Compound & Space group & Method & Result \\
\hline
Na3Zn4F12 & Im-3 & DFT-r2SCAN & unit cell volume (Z = 2) 463.6 Å³ \\
L12 Pd$_3$Fe & Pm-3m & DFT-r2SCAN & unit cell volume (4 atoms) 57.65 Å³; volume per atom 14.41 Å³ \\
GaAlBSb$_3$ & Imm2 & DFT-r2SCAN & unit cell volume 303.2 Å³; number of atoms in the cell 12; volume per atom 25.26 Å³ \\
NaCl-type YbSe & - & rev-vdW-DF2 & unit cell volume (Z = 4) 194.7 Å³ \\
WMoO$_6$ & Pmn2$_1$ & r2SCAN+rVV10 & unit cell volume (16 atoms) 196.1 Å³ \\
Li$_2$GaAlO$_4$ & P-3m1 & MACE-MPA-0 (machine-learned potential) & unit cell volume 85.42 Å³; number of formula units Z 1; volume per atom 10.68 Å³ \\
GaB$_2$N$_2$P & I-4m2 & TM & unit cell volume (Z = 2) 114.8 Å³ \\
ZrCuGa$_2$ & P4/nmm & mBEEF & unit cell volume (Z = 2) 130.8 Å³; volume per atom 16.35 Å³ \\